r2SCAN meta-GGA gives Cu2ZnGeTe3S (Cm) an avg. distance from Te to its 4 NNs of 2.606 Å and an avg. distance from S to its 4 NNs of 2.314 Å.